First-principles data

MACE-MPA-0 (machine-learned potential) gives the Sr-Ag-Al-Ga compound SrAg₃AlGa (No. 194) a cell volume of 258.7 Å³ and a number of atoms in the cell of 12. GGA-PBEsol predicts that the Ca-Pt-Cd compound CaPt₂Cd (No. 225) has a cell volume of 292.8 Å³ and a number of atoms in the cell of 16. HSE predicts that NaSrAlH6 (F-43m) has a cell volume (36 atoms) of 404.0 Å³ and a volume per atom of 11.22 Å³. r2SCAN+rVV10 predicts that KNi2In9 (P6/mmm) has a cell volume (12 atoms) of 283.1 Å³. MS2 gives LiZrIrSi (F-43m) a cell volume of 234.0 Å³, a number of formula units Z of 4 and a volume per atom of 14.63 Å³. PET-OMat-S (machine-learned potential) gives chromium iron nitride (Cr₂FeN) (No. 194) a cell volume (Z = 2) of 80.06 Å³. r2SCAN+rVV10 predicts that TiSiOF₆ (No. 14) has a cell volume (Z = 4) of 418.3 Å³. r2SCAN+rVV10 gives lithium thallium silver selenide (LiTl₂AgSe₄) (No. 82) a cell volume of 443.8 Å³ and a number of atoms in the cell of 16. HSE gives indium gallium phosphide (InGa₄P₅) (No. 44) a cell volume of 427.5 Å³, a number of formula units Z of 2 and a volume per atom of 21.38 Å³. r²SCAN gives the Ti-Mn-Sn compound Ti₃Mn₈Sn₅ (No. 221) a cell volume of 272.2 Å³, a number of atoms in the cell of 16 and a volume per atom of 17.01 Å³. GGA-PBEsol gives the Pt-Pd compound PtPd₅ (No. 12) a cell volume of 175.3 Å³, a number of formula units Z of 2 and a volume per atom of 14.61 Å³. rigid-ion Morse (force field) predicts that magnesiochromite (MgCr₂O₄) (remark: not the ground state) has a cell volume (Z = 8) of 591.0 Å³. r2SCAN+rVV10 gives Al₄Sb₃As (No. 186) a cell volume (16 atoms) of 439.4 Å³. r²SCAN gives SrAg₂GeSi (No. 107) a cell volume of 208.2 Å³, a number of formula units Z of 2 and a volume per atom of 20.82 Å³. PET-OMat-S (machine-learned potential) gives the La-Fe-In compound La₃FeIn (No. 221) a cell volume of 148.8 Å³ and a number of formula units Z of 1. r²SCAN predicts that chromium nitride (Cr₃N₂) (No. 139) has a cell volume (Z = 2) of 99.50 Å³ and a volume per atom of 9.950 Å³.